r2SCAN meta-GGA gives rock-salt CrN (Fm-3m) (remark: not the ground state; doubtful) a unit cell volume (8 atoms) of 73.68 Å³ and a volume per atom of 9.210 Å³.

r2SCAN meta-GGA predicts that tetragonal Zn3Rh4As (I4/mmm) has a unit cell volume (Z = 2) of 214.8 Å³ and a volume per atom of 13.43 Å³.

HSE06 hybrid DFT predicts that trigonal Hg3Mg3S4Te2 (P3m1) has a unit cell volume (Z = 1) of 331.7 Å³.

PET-OMat-S (machine-learned potential) predicts that TaCr2InB4 (Pmmm) has a unit cell volume (Z = 1) of 83.44 Å³.

r2SCAN meta-GGA gives tetragonal TaCsN2 (I-42d) a unit cell volume of 341.0 Å³ and a number of formula units Z of 4.

PET-OMAD-S (machine-learned potential) predicts that MnP-type IrSi (Pnma) has a unit cell volume of 111.8 Å³ and a number of atoms in the cell of 8.

PBEsol+D3 predicts that tetragonal PbCdP2 (I-42d) has a unit cell volume (16 atoms) of 410.6 Å³.

r2SCAN meta-GGA gives trigonal Mn5Ge (P-3m1) a unit cell volume (Z = 1) of 88.20 Å³.

SCAN predicts that cubic AuFeV6 (Pm-3) has a unit cell volume (8 atoms) of 104.6 Å³.

r2SCAN meta-GGA predicts that V5CrRu2 (I4/mmm) has a unit cell volume (16 atoms) of 208.2 Å³.

PET-MAD-S 1.6 (machine-learned potential) gives hexagonal BaP (P-62m) a unit cell volume (Z = 6) of 397.6 Å³.

PET-MAD-S 1.6 (machine-learned potential) predicts that trigonal Zn4Mg2S5Te (P3) has a unit cell volume (12 atoms) of 263.6 Å³ and a volume per atom of 21.96 Å³.

r2SCAN meta-GGA gives tetragonal Zn2Cu3Ta (P4/mmm) a unit cell volume of 79.38 Å³, a number of atoms in the cell of 6 and a volume per atom of 13.23 Å³.

DFT-LDA predicts that orthorhombic TiSe3 (Cmcm) has a unit cell volume (Z = 4) of 327.3 Å³ and a volume per atom of 20.45 Å³.

r2SCAN meta-GGA gives hexagonal In2NiZr6 (P-62m) a unit cell volume (9 atoms) of 194.7 Å³ and a volume per atom of 21.63 Å³.

r2SCAN meta-GGA predicts that rhombohedral GaNb3B4 (R-3m) has a unit cell volume (hexagonal axes, 24 atoms) of 272.2 Å³.

DFT (PBEsol) predicts that L10 FeNi has a unit cell volume of 21.58 Å³, a number of formula units Z of 1 and a volume per atom of 10.79 Å³.

r2SCAN+U gives CoCrV4O12 (P1) a unit cell volume of 236.5 Å³ and a number of formula units Z of 1.

r2SCAN meta-GGA gives hexagonal GaNi3Te2 (P63/mmc) a unit cell volume (12 atoms) of 224.5 Å³.

PET-OMat-S (machine-learned potential) predicts that trigonal AgCo4Ta3 (P3m1) has a unit cell volume (Z = 1) of 118.0 Å³ and a volume per atom of 14.75 Å³.

r2SCAN+D3(BJ) gives monoclinic WNb2S6 (C2/m) a unit cell volume (18 atoms) of 347.2 Å³.

DFT-LDA gives tetragonal GaAgTe2 (I-42d) a unit cell volume of 470.3 Å³ and a number of formula units Z of 4.

PET-OMat-S (machine-learned potential) predicts that tetragonal Cr8Mo (I4/mmm) has a unit cell volume of 217.7 Å³ and a number of formula units Z of 2.

r2SCAN meta-GGA predicts that orthorhombic PdMn (Cmmm) (remark: not the ground state) has a unit cell volume (Z = 6) of 180.8 Å³.

DFT (PBEsol) predicts that monoclinic Zn2Cd3S5 (C2) has a unit cell volume of 446.2 Å³, a number of formula units Z of 2 and a volume per atom of 22.31 Å³.

HISS predicts that orthorhombic Zn2Mg3Ag (Amm2) has a unit cell volume (12 atoms) of 217.6 Å³.

r2SCAN+rVV10 predicts that trigonal ordered Cs0.5Na0.5AgTe (P-3m1) has a unit cell volume (6 atoms) of 181.6 Å³.

r2SCAN meta-GGA predicts that triclinic Ga2SiO3 (P1) has a unit cell volume of 1040 Å³ and a number of atoms in the cell of 72.

SevenNet-0 (machine-learned potential) predicts that tetragonal TiSc2N3 (I4/mmm) has a unit cell volume (Z = 2) of 129.5 Å³.

r2SCAN meta-GGA predicts that tetragonal Ni4ZnO5 (I4/m) has a unit cell volume (20 atoms) of 183.2 Å³.

r2SCAN meta-GGA gives monoclinic ordered GeSe0.5S0.5 (P21/m) a unit cell volume (8 atoms) of 187.4 Å³ and a volume per atom of 23.43 Å³.

DFT (PBEsol) predicts that Cs2Rb4O (I41/acd) has a unit cell volume of 3574 Å³ and a number of formula units Z of 8.